Computed values

With r2SCAN, we obtain for Ni4AuAl3 (P4/mmm) a length of lattice vector a of 3.924 Å, a cell parameter along the c axis of 6.376 Å, a mass per unit volume of 8.673 g/cm3 and an average nearest-neighbor distance of 2.485 Å.
With r²SCAN with independent particles and G0W0's gap, at 589 nm, we obtain for TlGa$_9$(OH)$_{10}$F$_{20}$ (P$\bar{1}$, no. 2) (gap: G0W0, wavelength: 589, thickness: 500) a real part of the refractive index at 589 nm (provided the direct gap exceeds the photon energy) of 1.53 and a birefringence Δn at 589 nm for a photon energy below the direct gap of 0.043.
With r2SCAN, we obtain for Sc3Co2Ge3 (Cmcm) an ε′(633 nm) of 2.6 and an imaginary part of the relative permittivity at 633 nm of 18.
With PBEsol+SOC, we obtain for Pd7Cu2 (C2/m) a density of states within about 0.2 eV of the Fermi energy of 1.332 states/eV per atom.
Calculations on BiSbOS$_2$ (P4/nmm, no. 129) with r²SCAN+D3(BJ) yield a m$_h$* (harmonic average over directions) of 0.051 m₀.
Calculations on the Ru 3d core level of YRuGa3 (Pm-3m) (reference: ruthenium, in space group 194) with r2SCAN yield a Fermi-level-referenced binding energy (BE) of 279.16 eV, a XPS chemical shift of -0.84 eV, an initial-state BE shift of -1.03 eV and a core-hole screening contribution to the binding energy shift of 0.19 eV.
Calculations on BaEuZr$_2$O$_6$ (P4/mmm, no. 123) with r2SCAN yield an average volume per atom of 14.5 A^3/atom.
With r2SCAN, we obtain for SrPd$_4$In$_6$ (P$\bar{6}$m2, no. 187) a Pd–In nearest-neighbor distance of 2.73 Å and a Sr–In nearest-neighbor distance of 3.45 Å.
With r²SCAN+rVV10, we obtain for Tl$_2$CeNp$_2$S$_6$ (C2/m, no. 12) an average volume per atom of 29.0 A^3/atom.
Calculations on HfTeO$_5$ (C2/c, no. 15) with r2SCAN yield a conduction-band density of states effective mass of 0.63 m₀, a valence-band DOS effective mass of 2.26 m₀, a smallest vertical gap to the next band up among states near the conduction band edge of 1.93 eV, a lightest principal electron mass of 0.35 m₀, an electron effective mass in the heaviest direction of 1.18 m₀ and a splitting between the spin-up and spin-down conduction band minima of 0.00 eV.
With r2SCAN, we obtain for RbYLuF$_7$ (Amm2, no. 38) an electron effective mass m* of 0.57 m₀.
With r2SCAN, we obtain for CeGa (Cmcm, no. 63) a density of states at the Fermi level of 1.07 per eV per atom.
Calculations on WNi$_{14}$Al (P4/mmm, no. 123) with r2SCAN yield a calculated band gap with SOC of 0.00 eV.
With r²SCAN+rVV10, we obtain for C$_8$H$_2$Cl$_2$O$_4$Zn (P2$_1$/c, no. 14) a layer exfoliation energy of 10.6 meV/Å^2, an energy cost per atom of exfoliating a layer of 8 meV per atom, an ionisation energy I of the free-standing layer of 6.60 eV, an electron affinity E$_{EA}$ of the free-standing monolayer of 3.36 eV and a geometric thickness of one layer (without vdW radii) of 14.71 Å.
With r2SCAN, we obtain for Pr$_2$Co$_2$SiC (Immm, no. 71) a number of electrons in occupied 2p states per C atom of 3.2 and a centroid of the occupied C 2p PDOS (E$_F$ = 0) of -3.68 eV.
Calculations on barium sulphide (211) (Pm$\bar{3}$m, no. 221) (BaS termination above BaS, from the bulk band edges) with HSE06 yield a surface IP of 4.62 eV. Experiment gives BaS (cubic, Fm-3m) a surface ionisation energy of 4.9 eV (298 K, photoelectric threshold).